Computed values

When Ag1 Au2 Cs1 S2 (C2/m) is calculated with r2SCAN+rVV10, the net magnetic moment μ is 0.00 Bohr magnetons per atom.
When fluorite-type BaBr2 is calculated with r2SCAN+rVV10, the net magnetic moment μ is 0.00 Bohr magnetons per atom.
We ran r2SCAN+rVV10 on Nb2 O6 Pb1 (P-31m) and found that its net magnetic moment μ is 0.00 Bohr magnetons per atom.
We ran r2SCAN meta-GGA on Hf3Co2In4 (P-6) and found that its net magnetic moment μ is 0.00 Bohr magnetons per atom.